DFT results

1. LiMgPtSn [No. 216]: HSE06 hybrid DFT volume of the unit cell 266.1 Å³, number of atoms in the cell 16
2. defect chalcopyrite cadmium indium telluride: vdW-DF3-opt2 volume of the unit cell (14 atoms) 493.5 Å³, volume per atom 35.25 Å³
3. Bi6IrO12 [R-3]: r2SCAN meta-GGA volume of the unit cell (hexagonal axes) 864.7 Å³, number of formula units Z 3
4. FePb$_{2}$TaO$_{6}$ [No. 225]: SevenNet-l3i5 (machine-learned potential) volume of the unit cell 526.4 Å³, number of atoms in the cell 40
5. ordered SrTe$_{0.25}$Se$_{0.75}$ [No. 123]: HSE06 hybrid DFT volume of the unit cell (8 atoms) 260.6 Å³
6. Hf2ZrVMn2Si4 [Cm]: r2SCAN meta-GGA volume of the unit cell 304.2 Å³, number of formula units Z 2, volume per atom 15.21 Å³
7. MgHg3S4 [P-4m2]: PET-MAD-S 1.6 (machine-learned potential) volume of the unit cell 201.8 Å³, number of atoms in the cell 8
8. Sn$_{3}$Si$_{2}$Ge [No. 44]: GGA-PBEsol volume of the unit cell 327.3 Å³, number of atoms in the cell 12